Calculated properties

| Formula | Symmetry | Functional | Result |
|---|---|---|---|
| NbFe₂Pt₃ | P4/mmm, #123 | r²SCAN | average Bader charge of Nb 1.16 e; average Bader charge of Fe 0.77 e; average Bader charge of Pt -0.90 e |
| La₃NiN | Pnma, #62 | r²SCAN | average Bader charge of La 1.19 e; average Bader charge of Ni -1.77 e; average Bader charge of N -1.81 e |
| KNaAgF₆ | C2, #5 | r²SCAN | average Bader charge of K 0.92 e; average Bader charge of Na 0.91 e; average Bader charge of Ag 1.79 e; average Bader charge of F -0.60 e |
| La₃IrAs | Cmcm, #63 | r2SCAN+rVV10 | average Bader charge of La 1.27 e; average Bader charge of Ir -2.07 e; average Bader charge of As -1.74 e |
| La₅AgAu₄ | P4/mmm, #123 | r²SCAN | average Bader charge of La 1.46 e; average Bader charge of Ag -1.23 e; average Bader charge of Au -1.52 e |
| PuOF₂ | C2/c, #15 | r2SCAN+U | average Bader charge of Pu 2.65 e; average Bader charge of O -1.19 e; average Bader charge of F -0.73 e |
| Y₄RhAl₃ | Pmm2, #25 | r²SCAN | average Bader charge of Y 1.47 e; average Bader charge of Rh -2.59 e; average Bader charge of Al -1.10 e |
| GdMgAg₂ | Fm3̄m, #225 | r²SCAN | average Bader charge of Gd 1.47 e; average Bader charge of Mg 1.45 e; average Bader charge of Ag -1.46 e |
| La₂Co₃Sn | R3̄m, #166 | r²SCAN | average Bader charge of La 1.16 e; average Bader charge of Co -0.50 e; average Bader charge of Sn -0.83 e |
| La₂CoCuN | P4/mmm, #123 | r²SCAN | average Bader charge of La 1.40 e; average Bader charge of Co -0.06 e; average Bader charge of Cu -1.15 e; average Bader charge of N -1.60 e |
| LaMg2Zn2In2 | R-3m | r²SCAN | average Bader charge of La 1.38 e; average Bader charge of Mg 1.39 e; average Bader charge of Zn -0.52 e; average Bader charge of In -1.56 e |
| IrPtZn₄Si₂ | P6̄m2, #187 | r²SCAN | average Bader charge of Ir -2.09 e; average Bader charge of Pt -1.97 e; average Bader charge of Zn 0.50 e; average Bader charge of Si 1.04 e |
| 3R-NbS2 | R3m | r2SCAN+rVV10 | average Bader charge of Nb 1.74 e; average Bader charge of S -0.87 e |
| NiZr₆Br₁₅ | Im3̄m, #229 | r2SCAN+rVV10 | average Bader charge of Ni -2.22 e; average Bader charge of Zr 1.94 e; average Bader charge of Br -0.63 e |
| K₇Ag₃O₈ | P1, #1 | r²SCAN | average Bader charge of K 0.82 e; average Bader charge of Ag 1.01 e; average Bader charge of O -1.10 e |
| Ba₂NdNbO₆ | Fm3̄m, #225 | r²SCAN | average Bader charge of Ba 1.60 e; average Bader charge of Nd 2.16 e; average Bader charge of Nb 2.88 e; average Bader charge of O -1.37 e |